Formula & Space group & Method & Result \\
\hline
Mg$_{3}$Co$_{3}$MnO$_{8}$ & R$\bar{3}$m & PBE+U & unit cell volume (hexagonal axes, Z = 3) 459.9 Å³ \\
VRuPtPd & Pmmm & HSE06 & conventional cell volume (4 atoms) 55.33 Å³; volume per atom 13.83 Å³ \\